DFT results

With r2SCAN+U, we obtain for LaFe2SnO6 (P1) a net spin moment of 0.10 Bohr magnetons per atom.

With r2SCAN+U, we obtain for monoclinic MoInSr$_{2}$O$_{6}$ (P2$_{1}$/c) a net spin moment of 0.10 Bohr magnetons per atom.

With DFT-r2SCAN, we obtain for tetragonal Nb$_{4}$Zr$_{4}$C$_{3}$N$_{5}$ (P4mm) a net spin moment of 0.00 Bohr magnetons per atom.

Calculations on tetragonal Cr$_{2}$LaSi$_{2}$ (I4/mmm) ([110] axis strained by +1.6%, remaining dimensions unchanged) with DFT-PBEsol yield a net spin moment of 0.00 Bohr magnetons per atom.

With PBEsol+SOC, we obtain for tetragonal ZnCu$_{2}$CrN (P4/mmm) (ε$_{biax}$ = -1.5% in the (001) plane) a net spin moment of 0.24 Bohr magnetons per atom.

Calculations on trigonal Fe$_{2}$CrV$_{6}$ (P-3m1) with DFT-r2SCAN yield a net spin moment of 0.14 Bohr magnetons per atom.

Calculations on GaNb3S6 (P6322) with DFT-HSE06 yield a net spin moment of 0.00 Bohr magnetons per atom.

Calculations on NaPuSiS₄ (P1̄) with DFT-r2SCAN yield a net spin moment of 0.71 Bohr magnetons per atom.